Formula	Symmetry	Method	Cell volume (17 atoms) [Å³]
hexagonal Li12Ca4La	P-6m2	DFT-r2SCAN	470.4